Computed values

crystal; space group; theory; result
Ag2MgSiSe2S2; Pc, No. 7; AM05; conventional cell volume (16 atoms) 373.9 Å³
antiperovskite Ca3PbO; Pm-3m; PBEsol; "volume of the unit cell 110.7 Å³; number of atoms in the cell 5"
Pd5La; Cmmm, No. 65; r2SCAN; "unit cell volume 208.2 Å³; number of atoms in the cell 12"
TiFeLa2S6; Fm-3m, No. 225; SevenNet-0 (machine-learned potential); "unit-cell volume 768.3 Å³; number of atoms in the cell 40"
SnScTh; I4/mmm, No. 139; PBEsol; volume of the unit cell (12 atoms) 322.8 Å³
Nb2CN; P-6m2, No. 187; r2SCAN; "volume of the conventional unit cell 87.43 Å³; number of formula units Z 2"
Ru4C; Pm-3m, No. 221; PET-OMat-S (machine-learned potential); "unit-cell volume 63.90 Å³; number of formula units Z 1"
orthorhombic magnesium germanium nitride; -; r2SCAN; "unit-cell volume (Z = 4) 187.8 Å³; volume per atom 11.74 Å³"